Calculated properties

crystal	symmetry	method	result
In3AlAs3Sb	R3m	DFT (PBEsol)	cell volume (hexagonal axes) 681.8 Å³; number of atoms in the cell 24
CeCu2P2	P-3m1	r2SCAN meta-GGA	volume of the unit cell (Z = 1) 86.80 Å³
SnSiC2	P3m1	DFT (PBE)	unit cell volume 107.0 Å³; number of formula units Z 2; volume per atom 13.37 Å³
Pt3CuNiAl3	I4mm	DFT (PBEsol)	unit-cell volume 443.6 Å³; number of atoms in the cell 32